MgVO3 (Cmcm) was studied in r2SCAN+DMFT at 600 K with no U on the anions, where its share of incident solar energy absorbed by a 200 nm thin film in DMFT equals 25.5 %.